Computed values

crystal  symmetry  functional  result
beta-copper(II) pyrovanadate  C2/c  r2SCAN meta-GGA  nearest neighbours (V–O) 1.65 Å; nearest neighbours (Cu–O) 1.90 Å
Cu7PS6  P2_13  r2SCAN meta-GGA  nearest neighbours (P–S) 2.06 Å; nearest neighbours (Cu–S) 2.14 Å
MgTi5Pd6  Immm  r2SCAN meta-GGA  nearest neighbours (Ti–Pd) 2.66 Å; nearest neighbours (Mg–Pd) 2.68 Å
Ba4TaP4  P42/nmc  r2SCAN+rVV10  nearest neighbours (Ta–P) 2.40 Å; nearest neighbours (Ba–P) 3.29 Å